First-principles data

NaLiSc2Hf4S12 (space group Cm) was studied in r²SCAN, where its volume of the unit cell equals 942.4 Å³ and its number of formula units Z equals 2.

Within LDA, PbBr3 (space group C2/m) is found to have a volume of the unit cell of 498.9 Å³ and a number of formula units Z of 4.

CaNi2P2 (space group I4/mmm) was studied in GGA-PBEsol, where its volume of the unit cell equals 138.3 Å³ and its number of atoms in the cell equals 10.

Within SevenNet-l3i5+D3(BJ) (machine-learned potential), Pb2ZrTiO6 (space group Pmm2) is found to have a volume of the unit cell (10 atoms) of 139.7 Å³.